Computed values

[r2SCAN] β-brass (CuZn) in No. 221: highest phonon energy = 29 meV